{"compound": "Y2O3", "space_group": "R-3c", "system": "at T = 600 K", "method": "r2SCAN", "cutoff frequency for 50% of the phonon heat transport [cm⁻¹]": 71, "cutoff frequency for 90% of the phonon heat transport [cm⁻¹]": 191}
{"compound": "orthorhombic LaFeO3", "space_group": "Pnma", "system": "at T = 300 K", "method": "r2SCAN+U", "κL,a [W m⁻¹ K⁻¹]": 4.4, "b-axis lattice thermal conductivity [W m⁻¹ K⁻¹]": 4.9, "κ_lat (c axis) [W m⁻¹ K⁻¹]": 5.5}
{"compound": "In4SSe", "space_group": "C2/m", "system": "+2% biaxial strain parallel to (001), zero out-of-plane strain", "method": "HSE06", "frequency of the lowest Γ-point optical mode (negative values denote imaginary frequencies) [cm⁻¹]": 37.71}
{"compound": "Sr2Ir(OH)8", "space_group": "P21/c", "method": "r2SCAN", "distance to the convex hull [meV atom⁻¹]": 0.0, "E_coh [eV/atom]": 4.27, "density ρ [g cm⁻³]": 4.63, "formation energy per atom including spin-orbit coupling [eV/atom]": -1.537}
{"compound": "La2Ir3PtSb4", "space_group": "P-4m2", "method": "r2SCAN", "electronic density of states N(EF) with SO coupling [per eV per atom]": 0.60}
{"compound": "CuAu6Zn", "space_group": "P4/mmm", "method": "r2SCAN", "3d-projected local density of states at the Fermi level per eV per copper atom": 0.071, "5d-projected local density of states at the Fermi level per eV per gold atom": 0.098, "3d-projected local density of states at the Fermi level per eV per zinc atom": 0.003}
{"compound": "Tl4NpS4", "space_group": "C2/m", "method": "r2SCAN+rVV10", "E_VBM − E_VBM(opposite spin) [eV]": 0.35, "fully spin-polarised energy range at the bottom of the conduction band [eV]": 0.59}
{"compound": "RbNaCeS3", "space_group": "P21/m", "method": "r2SCAN+rVV10", "electron effective mass along the b axis [m_e]": 21}
{"compound": "Na2CrSiO4(CO3)", "space_group": "P21/m", "method": "r2SCAN+U", "electron effective mass along the b axis [m_e]": 1.7}
{"compound": "MgAlSb", "space_group": "P4/nmm", "method": "r2SCAN+rVV10", "formation enthalpy [eV/atom]": -0.02}
{"compound": "CsPdRhF6", "space_group": "Imma", "method": "r2SCAN", "me* [m_e]": 2.50}
{"compound": "Li4Ca3Sn2N6", "space_group": "C2/m", "method": "HSE06", "computed min. direct gap [eV]": 2.46, "computed fundamental gap including spin–orbit effects [eV]": 2.47, "computed minimum direct band gap with spin-orbit coupling [eV]": 2.47}
{"compound": "MgPtAg", "space_group": "C2/m", "method": "r2SCAN", "electric field gradient Vzz at Mg [×10²¹ V/m²]": -0.61, "ηQ(Mg)": 0.37, "absolute value of eQV_zz/h at the magnesium nucleus [MHz]": 2.93, "position of the highest-frequency peak in the magnesium NQR spectrum [MHz]": 0.857, "electric field gradient Vzz at Ag [×10²¹ V/m²]": -2.05}
{"compound": "P63/mmc Ti(0001) on Fm-3m SrS(100), fit 2", "method": "r2SCAN+rVV10", "remark": "this method failed a lab check: work of separation", "work of separation [J/m^2]": 1.15}
{"compound": "NaTl(BH4)2", "space_group": "R-3m", "method": "r2SCAN", "ΔE(VB1–VB2) [eV]": 1.17}
{"compound": "Ir3Cu", "space_group": "R-3m", "method": "r2SCAN", "optical dielectric constant (real part, 633 nm)": -28, "dielectric loss factor ε″ at 633 nm wavelength": 31}
{"compound": "Pb7SSe4Te2", "space_group": "R-3m", "system": "-0.8% uniaxial strain along [11-20]", "method": "PBEsol", "computed minimum vertical band gap [eV]": 0.317}
{"compound": "Na2Zn2O3", "space_group": "P21/c", "method": "r2SCAN", "formation enthalpy [eV/atom]": -1.58}
{"compound": "La8O8Te3Se", "space_group": "P4/mmm", "method": "r2SCAN", "modulus of elasticity in shear [GPa]": 25.2, "Young's modulus E [GPa]": 67.7, "Poisson's ratio": 0.34, "density ρ [g cm⁻³]": 6.41, "inverse volume compressibility [GPa]": 71.5, "elastic anisotropy (universal index)": 5.5}
{"compound": "Pb4SSeTe2", "space_group": "Pm", "method": "rVV10", "frequency of the lowest Γ-point optical mode (negative values denote imaginary frequencies) [cm⁻¹]": 20.62}
{"compound": "a-Ta2O5-SiO2-HfO2 (28.2 mol% Ta2O5 and 24.4 mol% HfO2, balance SiO2)", "method": "r2SCAN+rVV10", "remark": "a learned potential made the glass", "harmonic cV at 500 K [J g⁻¹ K⁻¹]": 0.426, "harmonic cV at 600 K [J g⁻¹ K⁻¹]": 0.445}
{"compound": "Cs3RbV2O7", "space_group": "C2/m", "method": "HSE06", "computed band gap Eg [eV]": 5.18}
{"compound": "BiGaTeO6", "space_group": "P312", "system": "antisite Te on the Ga sublattice (Te_Ga)", "method": "HSE06", "charge-state transition level (+1/+3) referenced to the VBM [eV]": 1.69, "charge-state transition level (+1/+3) under the CBM [eV]": 1.90}
{"compound": "Na2CrTi2S6", "space_group": "C2/m", "method": "r2SCAN + spin-orbit coupling", "chromium orbital moment m_orb for the [1 0 −0.97] spin direction [μ_B]": -0.020, "titanium orbital moment m_orb for the [1 0 −0.97] spin direction [μ_B]": -0.005, "Cr orbital moment for magnetization along the b axis [μ_B]": -0.017, "Ti orbital moment for magnetization along the b axis [μ_B]": -0.008}
{"compound": "Ga2TeS2", "space_group": "Cc", "system": "F at the S position (F_S), 4a position (0.19, 0.09, 0.61), optimal growth conditions for forming this defect", "method": "r2SCAN+rVV10 with HSE06 band edges", "defect formation energy with EF halfway between the VBM and CBM [eV]": 1.03}
{"compound": "CuAlS2", "space_group": "Pmc21", "method": "an optimally tuned hybrid (PBE-based)", "optimally tuned αSR [%]": 25.9, "position variance ⟨r²⟩ − ⟨r⟩² of the tuning Wannier function [Å²]": 3.29}
{"compound": "Ba2Au3P", "space_group": "Pmm2", "method": "r2SCAN", "bare Drude plasma energy [eV]": 3.47, "smallest principal Drude plasma energy ħω_p [eV]": 2.23, "solar absorptance of an opaque sample [%]": 58, "luminous transmittance T_lum for a 10 nm thin film [%]": 40, "width of the hyperbolic region [eV]": 0.00, "mean interband ε″ (800–2500 nm)": 12}
{"compound": "Ca2RhSn6", "space_group": "Amm2", "method": "r2SCAN", "DOS(EF) [per eV per atom]": 0.51}
{"compound": "RbCr2F7", "space_group": "P2/m", "method": "r2SCAN+U", "me* (DOS) [m_e]": 4.8, "electron effective density of states (Nc) at 300 K [per cm³]": 2.7e+20, "ΔE to next CB (same spin) [eV]": 0.13, "hole eff. mass [m_e]": 49, "effective hole mass for density of states calculations [m_e]": 34, "effective DOS Nv (T = 300 K) [per cm³]": 4.9e+21}
{"compound": "Sc4NiAl12", "space_group": "Im-3m", "method": "r2SCAN", "bulk modulus [GPa]": 98}
{"compound": "Ba2Zn2SiGe", "space_group": "P-6m2", "method": "r2SCAN", "remark": "doubtful", "phonon contribution to the basal-plane electrical resistivity at 300 K [micro-ohm cm]": 49.79, "c-axis resistivity due to electron-phonon scattering at 300 K [micro-ohm cm]": 161.4, "EPC constant λ": 0.205, "electron mean free path at 300 K [nm]": 10.59}
{"compound": "Mn4FeO8", "space_group": "C2/m", "method": "r2SCAN+U shifted to the HSE06 gap", "computed offset of the absorption onset above the band gap [eV]": 0.48, "threshold energy for direct absorption of 10 per micrometer [eV]": 2.16, "direct optical absorption coefficient α at λ = 589 nm [per μm]": 6.4, "ideal PCE at 0.5 μm absorber thickness (direct transitions only) [%]": 16.7}